Simulation summary

At the r²SCAN+U level, ilmenite CoMnO3 shows a u_rms,∥c(Co, 298 K) of 0.072 angstrom, an rms displacement of Co perpendicular to c at 298 K of 0.063 angstrom, a u_rms,∥c(Mn, 298 K) of 0.058 angstrom, an rms displacement of Mn perpendicular to c at 298 K of 0.052 angstrom, a u_rms,∥c(O, 298 K) of 0.071 angstrom and an rms displacement of O perpendicular to c at 298 K of 0.066 angstrom. According to r2SCAN, GdO48TiV15Zn7 (space group No. 1) has an elastic shear modulus of 42 GPa and a Young modulus of 108 GPa.